Calculated properties

* ScHf2Pd4Ge4 in Immm: r2SCAN meta-GGA volume-normalized absorption cross section of a small nanosphere in water (400–700 nm) 12 μm²/μm³, volume-normalized absorption cross section of a small nanosphere in water (700–1350 nm) 4.5 μm²/μm³
* ScRh5Ga4 in P4/mmm: r2SCAN meta-GGA volume-normalized absorption cross section of a small nanosphere in water (400–700 nm) 15 μm²/μm³, volume-normalized absorption cross section of a small nanosphere in water (700–1350 nm) 6.2 μm²/μm³
* Ca2Au7In in P-4m2: r2SCAN meta-GGA volume-normalized absorption cross section of a small nanosphere in water (400–700 nm) 30 μm²/μm³, volume-normalized absorption cross section of a small nanosphere in water (700–1350 nm) 4.7 μm²/μm³
* Ag2AuSb in P4/mmm: r2SCAN meta-GGA volume-normalized absorption cross section of a small nanosphere in water (400–700 nm) 19 μm²/μm³, volume-normalized absorption cross section of a small nanosphere in water (700–1350 nm) 4.6 μm²/μm³
* Ni5Cu2Zn5 in C2/m: r2SCAN meta-GGA volume-normalized absorption cross section of a small nanosphere in water (400–700 nm) 20 μm²/μm³, volume-normalized absorption cross section of a small nanosphere in water (700–1350 nm) 4.7 μm²/μm³
* PdAgZn2 in Fm-3m: r2SCAN meta-GGA volume-normalized absorption cross section of a small nanosphere in water (400–700 nm) 43 μm²/μm³, volume-normalized absorption cross section of a small nanosphere in water (700–1350 nm) 0.53 μm²/μm³
* NbVW6 in P4/mmm: r2SCAN meta-GGA volume-normalized absorption cross section of a small nanosphere in water (400–700 nm) 11 μm²/μm³, volume-normalized absorption cross section of a small nanosphere in water (700–1350 nm) 4.3 μm²/μm³
* HfPtAu in I4mm: r2SCAN meta-GGA volume-normalized absorption cross section of a small nanosphere in water (400–700 nm) 8.1 μm²/μm³, volume-normalized absorption cross section of a small nanosphere in water (700–1350 nm) 7.0 μm²/μm³
* BaPd2SnSb in P4/nmm: r2SCAN meta-GGA volume-normalized absorption cross section of a small nanosphere in water (400–700 nm) 32 μm²/μm³, volume-normalized absorption cross section of a small nanosphere in water (700–1350 nm) 6.6 μm²/μm³
* Ba2Zn2In in C2/m: r2SCAN meta-GGA volume-normalized absorption cross section of a small nanosphere in water (400–700 nm) 20 μm²/μm³, volume-normalized absorption cross section of a small nanosphere in water (700–1350 nm) 6.6 μm²/μm³
* TaRh2Ir in P4/mmm: r2SCAN meta-GGA volume-normalized absorption cross section of a small nanosphere in water (400–700 nm) 6.1 μm²/μm³, volume-normalized absorption cross section of a small nanosphere in water (700–1350 nm) 3.6 μm²/μm³
* Sc3HfZr4N8 in R-3m: r2SCAN meta-GGA volume-normalized absorption cross section of a small nanosphere in water (400–700 nm) 50 μm²/μm³, volume-normalized absorption cross section of a small nanosphere in water (700–1350 nm) 2.0 μm²/μm³
* TaNbPd2 in Pmmm: r2SCAN meta-GGA volume-normalized absorption cross section of a small nanosphere in water (400–700 nm) 17 μm²/μm³, volume-normalized absorption cross section of a small nanosphere in water (700–1350 nm) 3.8 μm²/μm³
* Ag2GaAl2 in R-3m: r2SCAN meta-GGA volume-normalized absorption cross section of a small nanosphere in water (400–700 nm) 5.2 μm²/μm³, volume-normalized absorption cross section of a small nanosphere in water (700–1350 nm) 1.8 μm²/μm³
* Y3IrCu2Al3 in P-62m: r2SCAN meta-GGA volume-normalized absorption cross section of a small nanosphere in water (400–700 nm) 19 μm²/μm³, volume-normalized absorption cross section of a small nanosphere in water (700–1350 nm) 8.6 μm²/μm³
* SrIrPdAl5 in Imm2: r2SCAN meta-GGA volume-normalized absorption cross section of a small nanosphere in water (400–700 nm) 23 μm²/μm³, volume-normalized absorption cross section of a small nanosphere in water (700–1350 nm) 4.7 μm²/μm³
* LaHfRh in P4/nmm: r2SCAN meta-GGA volume-normalized absorption cross section of a small nanosphere in water (400–700 nm) 14 μm²/μm³, volume-normalized absorption cross section of a small nanosphere in water (700–1350 nm) 6.5 μm²/μm³
* ZrWSi in Pnma: r2SCAN meta-GGA volume-normalized absorption cross section of a small nanosphere in water (400–700 nm) 12 μm²/μm³, volume-normalized absorption cross section of a small nanosphere in water (700–1350 nm) 5.0 μm²/μm³
* La2ZnSi3 in P-6m2: r2SCAN meta-GGA volume-normalized absorption cross section of a small nanosphere in water (400–700 nm) 16 μm²/μm³, volume-normalized absorption cross section of a small nanosphere in water (700–1350 nm) 5.4 μm²/μm³
* Y2ScPd5Al2 in P4/mbm: r2SCAN meta-GGA volume-normalized absorption cross section of a small nanosphere in water (400–700 nm) 28 μm²/μm³, volume-normalized absorption cross section of a small nanosphere in water (700–1350 nm) 6.6 μm²/μm³
* Y3Mg7 in C2/m: r2SCAN meta-GGA volume-normalized absorption cross section of a small nanosphere in water (400–700 nm) 20 μm²/μm³, volume-normalized absorption cross section of a small nanosphere in water (700–1350 nm) 5.6 μm²/μm³
* EuZnPH in P63mc: r2SCAN meta-GGA volume-normalized absorption cross section of a small nanosphere in water (400–700 nm) 4.7 μm²/μm³, volume-normalized absorption cross section of a small nanosphere in water (700–1350 nm) 4.9 μm²/μm³
* La2CuAg2 in Amm2: r2SCAN meta-GGA volume-normalized absorption cross section of a small nanosphere in water (400–700 nm) 29 μm²/μm³, volume-normalized absorption cross section of a small nanosphere in water (700–1350 nm) 4.3 μm²/μm³
* Ba2Pt2InSn3 in Cm: r2SCAN meta-GGA volume-normalized absorption cross section of a small nanosphere in water (400–700 nm) 18 μm²/μm³, volume-normalized absorption cross section of a small nanosphere in water (700–1350 nm) 8.7 μm²/μm³